Computed values

Crystal & Space group & Method & Result \\
\hline
La2O2Se & P-3m1 & HSE & unit cell volume 103.1 Å³; number of atoms in the cell 5; volume per atom 20.63 Å³ \\
triclinic TaGa$_2$Se$_5$ & P1 & r2SCAN+rVV10 & unit cell volume (Z = 8) 1533 Å³ \\